First-principles data

- SnNiCr in F-43m, cubic: PBEsol+SOC (remark: not the ground state) total magnetic moment 2.12 μB per formula unit
- ZnCd2Se2S in Imm2, orthorhombic: r2SCAN net moment per formula unit 0.00 μB